Calculated properties

At the PBEsol level, Sn2ZnNa6 (space group No. 12) shows a volume of the conventional unit cell of 497.5 Å³ and a number of formula units Z of 2.

At the r2SCAN level, Cu2SiO3 (space group Imm2) shows a volume of the conventional unit cell (Z = 2) of 128.9 Å³ and a volume per atom of 10.75 Å³.

At the LDA level, Hg7SeSTe5 (space group No. 8) shows a volume of the conventional unit cell of 878.7 Å³ and a number of formula units Z of 2.

According to OFR2, TmCsO2 (space group No. 166) has a volume of the conventional unit cell (hexagonal axes) of 212.0 Å³ and a number of formula units Z of 3.

At the r2SCAN+rVV10 level, KFr2At3 (space group No. 164) shows a volume of the conventional unit cell of 342.9 Å³ and a number of formula units Z of 1.

According to PBEsol, ordered Hf0.5Zr0.5O2 (space group No. 59) has a volume of the conventional unit cell (12 atoms) of 131.3 Å³.

According to r2SCAN, CrWSi4 (space group No. 12) has a volume of the conventional unit cell (Z = 2) of 151.0 Å³ and a volume per atom of 12.58 Å³.

According to PET-OMat-S (machine-learned potential), half-Heusler BiCoZr has a volume of the conventional unit cell of 241.7 Å³, a number of formula units Z of 4 and a volume per atom of 20.14 Å³.

According to r2SCAN+U, Sc2MnNiO6 (space group No. 14) has a volume of the conventional unit cell (20 atoms) of 197.2 Å³.

According to r2SCAN, Ba2NiRuTe6 (space group C2) has a volume of the conventional unit cell (Z = 16) of 5075 Å³ and a volume per atom of 31.72 Å³.

At the HSE06 level, Ga3AlZnPd3Sr2 (space group No. 8) shows a volume of the conventional unit cell of 814.9 Å³ and a number of formula units Z of 4.

At the LDA+SOC level, Np (neptunium) (space group No. 229) shows a volume of the conventional unit cell (2 atoms) of 33.76 Å³ and a volume per atom of 16.88 Å³.

At the r2SCAN+SOC level, Cs2SnI6 (cesium tin(IV) iodide) (space group No. 225) shows a volume of the conventional unit cell of 1663 Å³ and a number of atoms in the cell of 36.

According to PBEsol, TaHf2LuO8 (space group No. 82) has a volume of the conventional unit cell of 268.1 Å³ and a number of formula units Z of 2.

At the PET-OMAD-S (machine-learned potential) level, SnGeTe2 (space group No. 166) shows a volume of the conventional unit cell (hexagonal axes) of 338.6 Å³ and a number of formula units Z of 3.

According to r2SCAN, GaPd8Se2 (space group No. 2) has a volume of the conventional unit cell of 172.7 Å³ and a number of atoms in the cell of 11.

According to PBEsol, Pd8Au2Te (space group C2/m) has a volume of the conventional unit cell of 340.8 Å³, a number of formula units Z of 2 and a volume per atom of 15.49 Å³.

According to LDA, HI3 (space group No. 11) has a volume of the conventional unit cell (8 atoms) of 255.8 Å³ and a volume per atom of 31.97 Å³.

According to r2SCAN+D4, AgTe2 (space group No. 164) has a volume of the conventional unit cell (Z = 1) of 78.87 Å³ and a volume per atom of 26.29 Å³.

According to r2SCAN+rVV10, NaCsSb (space group No. 139) has a volume of the conventional unit cell (Z = 4) of 492.5 Å³.

At the PBE level, AgAu (space group No. 187) shows a volume of the conventional unit cell of 35.95 Å³ and a number of formula units Z of 1.

At the r2SCAN+rVV10 level, CuCaSbTe3 (space group No. 11) shows a volume of the conventional unit cell (12 atoms) of 347.4 Å³.

At the PET-MAD-S 1.6+D3(BJ) (machine-learned potential) level, CAtN (space group R3m) shows a volume of the conventional unit cell (hexagonal axes, 9 atoms) of 235.6 Å³.

At the r2SCAN level, Co4MnSi3 (space group No. 123) shows a volume of the conventional unit cell (Z = 1) of 85.76 Å³.

At the PBE level, W6Hf2Y (space group No. 164) shows a volume of the conventional unit cell (Z = 2) of 341.3 Å³.

According to r2SCAN+rVV10, IrRuO5 (space group No. 12) has a volume of the conventional unit cell of 622.2 Å³ and a number of formula units Z of 8.

At the r2SCAN+rVV10 level, Zn3Rb2GeP4 (space group No. 21) shows a volume of the conventional unit cell of 449.8 Å³ and a number of atoms in the cell of 20.

According to r2SCAN, Mn3Li3O8 (space group No. 212) has a volume of the conventional unit cell (Z = 4) of 528.6 Å³.

At the r2SCAN+rVV10 level, TaY2Te5 (space group No. 2) shows a volume of the conventional unit cell of 1305 Å³ and a number of atoms in the cell of 40.

At the PBE level, GaCrCo2 (space group No. 225) shows a volume of the conventional unit cell of 187.4 Å³ and a number of atoms in the cell of 16.

According to HSE06, In3AlP4 (space group No. 221) has a volume of the conventional unit cell of 156.5 Å³ and a number of formula units Z of 1.

According to SevenNet-0 (machine-learned potential), HfSi5C4Ge2 (space group No. 156) has a volume of the conventional unit cell of 170.9 Å³, a number of atoms in the cell of 12 and a volume per atom of 14.24 Å³.